Simulation summary

According to r2SCAN, InHfTaO6 (P-31c) has a vibrational entropy at 50 K of 14.4 J/(mol K), a vibrational entropy at 100 K of 46.8 J/(mol K), a vibrational entropy at 200 K of 117.0 J/(mol K), a vibrational entropy at 298 K of 178.2 J/(mol K), a vibrational entropy at 600 K of 312.3 J/(mol K) and a vibrational entropy at 1000 K of 421.2 J/(mol K).
According to r2SCAN, Au4 Pd1 Zr1 (C2/m) has an E_hull of 48 meV atom⁻¹, a cohesive energy of the solid of 4.32 eV per atom, a total DOS at the Fermi energy of 0.30 per eV per atom, a γ_bare of 4.32 mJ/(mol K²), a calculated density of 15.64 g/cm^3 and a heat of formation with spin-orbit effects included of -0.429 eV per atom.
According to r2SCAN, As4 Ni1 Pd1 (P2₁/c) has an E_hull of 20 meV atom⁻¹, a cohesive energy of the solid of 3.66 eV per atom, a total DOS at the Fermi energy of 0.20 per eV per atom, a γ_bare of 2.82 mJ/(mol K²) and a calculated density of 7.54 g/cm^3.
At the r2SCAN level, CaZn2WN4 (Pmn21) shows a vibrational entropy at 50 K of 12.8 J/(mol K), a vibrational entropy at 100 K of 46.4 J/(mol K), a vibrational entropy at 200 K of 113.6 J/(mol K), a vibrational entropy at 298 K of 168.8 J/(mol K), a vibrational entropy at 600 K of 288.0 J/(mol K) and a vibrational entropy at 1000 K of 384.8 J/(mol K).
According to harmonic phonons (r²SCAN+U, with PBEsol+U's Born charges), Mg1 Mn1 O3 (Pnma) has a first phononic bandgap edge ratio f_upper/f_lower from r2SCAN+U (1 when there is no gap) of 1.04, a phonon zero-point energy EZP from r2SCAN with a Hubbard U correction of 75.7 meV atom⁻¹, a phonon entropy at 298 K calculated with r²SCAN+U of 73.5 J/(mol K) and a phonon heat capacity at 298 K in the harmonic approximation (r2SCAN+U) of 90.0 J/(mol K).
At the r2SCAN level, Cu1 Mn1 S2 (Pmma) shows an E_hull of 41 meV atom⁻¹, a cohesive energy of the solid of 3.93 eV per atom, a total DOS at the Fermi energy of 0.27 per eV per atom, a γ_bare of 2.56 mJ/(mol K²) and a calculated density of 4.37 g/cm^3.
According to r2SCAN, Cu₇In₃(s) has a volume change relative to the constituent elements of -9.40 %, a ΔfH of -36.6 kJ/mol and an energy relative to the lowest-energy decomposition products of -15.3 kJ/mol.
According to r2SCAN, Au5 Mg1 Pd6 (Cmmm) has an E_hull of 20 meV atom⁻¹, a cohesive energy of the solid of 3.86 eV per atom, a total DOS at the Fermi energy of 0.28 per eV per atom, a γ_bare of 7.8 mJ/(mol K²), a calculated density of 14.1 g/cm^3 and a heat of formation with spin-orbit effects included of -0.246 eV per atom.